First-principles data

HfVO₄ (space group I4̄m2, no. 119) was studied in DFT (PBEsol), where its unit cell volume (12 atoms) equals 146.6 Å³.